Calculated properties

- rhombohedral LaAg3Se3 (space group R-3, rhombohedral), H interstitial defect (H_i): the study of a defect in HSE06 (on r2SCAN+rVV10's structures) HSE06 defect acceptor level above the VBM 1.51 eV, deepest defect level from the nearest band edge (HSE06) 0.32 eV, EC − ED of interstitial hydrogen (HSE06) 0.32 eV
- triclinic Pb2Se5 (space group P1, triclinic), Na interstitial defect (Na_i): the study of a defect in HSE06 (with r2SCAN+rVV10's lattice and size correction) HSE06 defect acceptor level above the VBM 0.20 eV, deepest defect level from the nearest band edge (HSE06) 0.20 eV